DFT results

ZnIn2TiO6 (Pmmn) | r²SCAN | net moment per formula unit 0.00 μB
Mg2Ni2Ta2O9 (P3c1, trigonal) | r²SCAN+U | total spin moment 0.00 μB/formula unit
Ru8SiGe3 (P-6m2, hexagonal) | r²SCAN (remark: another spin order may be lower) | net magnetisation 5.34 μB per formula unit
HoAu2 (I4/mmm, tetragonal) | r²SCAN (remark: other calculations of this phase find no net moment) | magnetic moment 3.93 μB/formula unit
Fe2HfSi2 (Pbcm) | PBEsol (remark: other calculations of this phase find no net moment) | magnetic moment 0.93 μB/formula unit
monoclinic double perovskite Sr2YbNbO6 | r²SCAN (remark: in its own antiferromagnetic order) | magnetic moment per formula unit 0.00 μB
Zn2CoTeO6 (C2/c, monoclinic) | r²SCAN+U (remark: the magnetic order is undecided) | net magnetisation 0.00 μB per formula unit
CaCo2Zn3 (P6/mmm, hexagonal) | r²SCAN | total spin moment 0.00 μB per formula unit